PtSnS₂Se₂ in No. 187 | optB86b-vdW | unit cell volume (Z = 1): 130.0 Å³
V₃Al₃P₈ in No. 146 | GGA-PBEsol | unit cell volume (hexagonal axes): 884.9 Å³ | number of atoms in the cell: 42 | volume per atom: 21.07 Å³
Mo₄YN₅ in No. 29 | r²SCAN | unit cell volume: 970.4 Å³ | number of atoms in the cell: 80 | volume per atom: 12.13 Å³
PdIrHf in No. 63 | GGA-PBEsol | unit cell volume: 199.0 Å³ | number of formula units Z: 4